BaSrTi2O6 [P4/mmm] was studied in DFT-PBE, where its unit cell volume equals 127.5 Å³ and its number of atoms in the cell equals 10.

Within DFT-r2SCAN, K2SrTa2O7 [I4/mmm] is found to have a unit cell volume (Z = 2) of 344.7 Å³ and a volume per atom of 14.36 Å³.

Within DFT-r2SCAN, YTiCo₂ [P4/mmm] is found to have a unit cell volume (Z = 1) of 64.24 Å³ and a volume per atom of 16.06 Å³.

MnCoAl₅ [Cmcm] was studied in DFT-r2SCAN, where its unit cell volume equals 787.4 Å³ and its number of formula units Z equals 8.